Formula; Symmetry; Case; Theory; Remark; Result
monoclinic Ga2 In1 Sr8; C2/m, monoclinic; -; DFT-r2SCAN; metallic, and in good metals electrons carry most of the heat; "bulk over shear modulus 1.59; longitudinal sound speed 3.13 km/s; transverse sound speed 1.83 km/s; mean sound speed 2.03 km/s; Debye temperature 178 K; minimum lattice thermal conductivity 0.33 W/(m K)"
PrPdZn; P-62m; (10-10) surface, ending in PrPdZn over Zn; DFT-r2SCAN; -; work function 3.0 eV
La3Au2In3; P-62m; -; DFT-r2SCAN; -; volume 28 Å³/atom
monoclinic Cu1 O8 P2 V1; P2₁/m, monoclinic; -; DFT-r2SCAN; -; isochoric specific heat at 298 K 0.636 J/(g K)